Computed values

Compound & Space group & Theory & L* & a* & b* (CIELAB color) & CIELAB chroma C* \\
\hline
Y2IrCu3Ge4 & P-4m2 & r2SCAN meta-GGA & 77 & 2 & -1 & 3 \\
CuZn$_{2}$Ga$_{8}$ & P4/mmm & r2SCAN meta-GGA & 95 & 0.00 & -1 & 1 \\
Y$_{3}$AlSi$_{3}$ & Cmcm & r2SCAN meta-GGA & 74 & 2 & 1 & 2 \\
Sr$_{2}$Ni$_{5}$Ge$_{4}$ & Fmmm & r2SCAN meta-GGA & 74 & -1 & 6 & 6 \\